Calculations on La2MgNi2 (P4/mbm) with r²SCAN yield a wavelength of the dip in reflectivity of 600 nm and a reflectance at the dip of 57 %.
With r²SCAN, we obtain for Ti2Co2Zn (P4/mbm) a wavelength of the dip in reflectivity of 460 nm and a reflectance at the dip of 54 %.
With r²SCAN, we obtain for La2Mg15Zn2 (R-3m) a wavelength of the dip in reflectivity of 470 nm and a reflectance at the dip of 67 %.
With r²SCAN, we obtain for Al2Ti5N3 (R-3m) a wavelength of the dip in reflectivity of 560 nm and a reflectance at the dip of 50 %.
Calculations on BaCa2Zn6 (P6/mmm) with r²SCAN yield a wavelength of the dip in reflectivity of 390 nm and a reflectance at the dip of 31 %.
With r²SCAN, we obtain for CaPd4Cu2 (I4/mmm) a wavelength of the dip in reflectivity of 400 nm and a reflectance at the dip of 44 %.
With r²SCAN, we obtain for dihafnium sulfide (P-3m1) a wavelength of the dip in reflectivity of 420 nm and a reflectance at the dip of 45 %.
With r²SCAN, we obtain for Ag5Au (Cmmm) a wavelength of the dip in reflectivity of 400 nm and a reflectance at the dip of 22 %.